Task: estimate the DFT-r2SCAN result for Pt3Fe3Cu2 [Cmmm].
Answer: unit-cell volume 213.8 Å³, number of atoms in the cell 16 and volume per atom 13.36 Å³

Q: What does DFT-PBEsol give for Fe₂PdMn₂Co₄ [C2/m] (remark: doubtful)?
A: The conventional cell volume (18 atoms) is 196.4 Å³.

Task: estimate the DFT-r2SCAN result for CaZn₃SeTe₃ [R3m].
Answer: unit cell volume (hexagonal axes, 24 atoms) 726.8 Å³

Task: estimate the TM result for Zr₅TaIr₂ [P4̄m2].
Answer: unit cell volume (8 atoms) 151.7 Å³ and volume per atom 18.96 Å³

Q: What does PET-OMat-S (machine-learned potential) give for Nb₂Mo₂Se₃S₃ [Pm]?
A: The volume of the unit cell (10 atoms) is 188.4 Å³ and the volume per atom is 18.84 Å³.

Task: estimate the DFT-PBE result for MoSi2-type CuZr₂.
Answer: unit cell volume 116.6 Å³, number of formula units Z 2 and volume per atom 19.44 Å³

Task: estimate the DFT-r2SCAN result for Mo4S7Te [R3m].
Answer: cell volume (hexagonal axes) 695.4 Å³, number of formula units Z 3 and volume per atom 19.32 Å³

Task: estimate the PET-OMAD-S (machine-learned potential) result for wurtzite cadmium telluride.
Answer: cell volume (4 atoms) 137.1 Å³

Task: estimate the HSE03 result for HfZrV₂Sn₂ [Cmcm].
Answer: unit cell volume (24 atoms) 460.8 Å³ and volume per atom 19.20 Å³

Q: What does BLYP+D3(BJ) give for CaO₄Br₂ [Ccce]?
A: The cell volume V is 442.9 Å³, the number of formula units Z is 4 and the volume per atom is 15.82 Å³.

Task: estimate the MACE-MPA-0 (machine-learned potential) result for Pd₃Ag₂Sn [P2/m].
Answer: volume of the conventional unit cell 102.0 Å³ and number of atoms in the cell 6

Q: What does DFT-r2SCAN give for antiperovskite Sc₃InN?
A: The unit cell volume is 88.40 Å³ and the number of formula units Z is 1.